Computed values

r2SCAN+D3(BJ) gives TeAsBr (space group P3m1) (at the lattice parameters of TeAsCl) a lowest zone-center optical phonon frequency (negative if imaginary) of 82.25 cm^-1.
PET-MAD-S 1.6 (machine-learned potential) predicts that Ga2TaTi3C2 (space group P3m1) has a ΔEf of -0.84 eV/atom.